{"formula": "boron phosphide", "sg": "P6̄m2", "xc": "DFT-PBEsol", "unit cell volume (Z = 1) [Å³]": 20.38, "volume per atom [Å³]": 10.19}
{"formula": "silver ruthenium fluoride Ag₃RuF₇", "sg": "Cm", "xc": "DFT-PBEsol", "unit cell volume [Å³]": 314.4, "number of atoms in the cell": 22}
{"formula": "Li₂SO₄·H₂O", "sg": "P2₁", "xc": "vdW-DF2", "unit cell volume [Å³]": 213.2, "number of atoms in the cell": 20}
{"formula": "ZrTi₂Mo intermetallic", "sg": "P4/mmm", "xc": "PET-MAD-S 1.6 (machine-learned potential)", "unit cell volume (Z = 1) [Å³]": 73.00}
{"formula": "Cu₃AgCd₂Si₂Te₈", "sg": "C2", "xc": "hybrid DFT (HSE06)", "unit cell volume [Å³]": 928.7, "number of formula units Z": 2}
{"formula": "Pt8Pd", "sg": "I4/mmm", "xc": "EAM (force field)", "unit cell volume (18 atoms) [Å³]": 269.9}
{"formula": "rock-salt LaS", "sg": "Fm-3m", "xc": "DFT (r2SCAN)", "unit cell volume (8 atoms) [Å³]": 204.4}
{"formula": "Au₃Mg₂Cu₂ intermetallic", "sg": "I4mm", "xc": "DFT-PBEsol", "unit cell volume (14 atoms) [Å³]": 219.5}